DFT results

Within HSE06+D3, Hf2Zr2Se7Te [Pm] (under uniaxial strain of -1.5% in the [100] direction) is found to have a longest distance from Hf to its first shell of neighbours of 2.878 Å and a mean transverse strain of 0.266 %.